DFT results

tetragonal TiNi₅Te₂ (titanium nickel telluride) (I4/mmm); r2SCAN; net magnetic moment: 0.00 μB/atom
monoclinic K₂GeSe₄ (P2₁/c); r2SCAN+rVV10; electron density of states mass: 6.0 m_e; effective density of conduction states at 300 K: 3.7e+20 per cm³; distance to the next conduction band: 0.00 eV; hole mass: 3.6 m_e; hole density of states mass: 4.9 m_e; effective density of valence states at 300 K: 2.7e+20 per cm³